DFT results

epsilon-Cu3Sn (Pmmn), dilute Ga solute by r2SCAN (remark: it replaces Sn) → E_sol at the solubility limit 0.08 eV, volume difference relative to the pure host -7.0 Å³ per solute atom
Cu₃Al (Pmmn, orthorhombic), Nb at infinite dilution by r2SCAN (remark: it replaces Al) → E_sol at the solubility limit 1.26 eV, volume difference relative to the pure host 5.1 Å³ per solute atom
C11b WSi₂, Mg at infinite dilution by r2SCAN (remark: it replaces Si) → E_sol at the solubility limit 0.97 eV, volume difference relative to the pure host 4.7 Å³ per solute atom
L12 Mn₃Ge (Pm-3m, cubic), Sb at infinite dilution by r2SCAN (remark: it replaces Ge) → E_sol at the solubility limit 0.41 eV, volume difference relative to the pure host 9.8 Å³ per solute atom
ZrCu2Zn (Fm-3m), dilute Sn solute by r2SCAN (remark: it replaces Zn) → E_sol at the solubility limit 0.18 eV, volume difference relative to the pure host 6.9 Å³ per solute atom
Zr₃AlC₂ MAX phase (P6₃/mmc, hexagonal), Cu at infinite dilution by r2SCAN (remark: it replaces Al) → E_sol at the solubility limit 1.16 eV, volume difference relative to the pure host -1.7 Å³ per solute atom
Ti5MoN6 (C2/m), dilute Al solute by r2SCAN (remark: it replaces Mo) → E_sol at the solubility limit 0.71 eV, volume difference relative to the pure host -2.8 Å³ per solute atom
FeCoSi (Pnma, orthorhombic), Ti at infinite dilution by r2SCAN (remark: it replaces Fe) → E_sol at the solubility limit 0.48 eV, volume difference relative to the pure host 2.3 Å³ per solute atom